Computed values

When KTiF<sub>2</sub>Cl<sub>2</sub> (space group P4/mmm) is calculated with r2SCAN, the unit cell volume is 126.5 Å³ and the number of atoms in the cell is 6.
When CsCu<sub>2</sub>F<sub>4</sub> (cesium copper fluoride) (space group I4<sub>1</sub>/a) is calculated with r2SCAN, the cell volume V (Z = 4) is 478.8 Å³.